Calculated properties

[r2SCAN] Ir1 Ti1 V2 (Ama2): partial DOS of Ti 3d states at EF per eV and Ti atom = 0.61, partial DOS of V 3d states at EF per eV and V atom = 0.84, partial DOS of Ir 5d states at EF per eV and Ir atom = 0.28
[r2SCAN] Ag1 Gd2 Hg1 (Fm-3m): partial DOS of Gd 5d states at EF per eV and Gd atom = 1.06, partial DOS of Gd 4f states at EF per eV and Gd atom = 0.052, partial DOS of Ag 4d states at EF per eV and Ag atom = 0.072, partial DOS of Hg 5d states at EF per eV and Hg atom = 0.028
[r2SCAN] C5 Ta2 Zr3 (R-3m): partial DOS of Zr 4d states at EF per eV and Zr atom = 0.23, partial DOS of Ta 5d states at EF per eV and Ta atom = 0.43, partial DOS of C 2p states at EF per eV and C atom = 0.16
[r2SCAN] Co2 Sn3 (P63/mmc): partial DOS of Co 3d states at EF per eV and Co atom = 0.44, partial DOS of Sn 5s states at EF per eV and Sn atom = 0.027, partial DOS of Sn 5p states at EF per eV and Sn atom = 0.20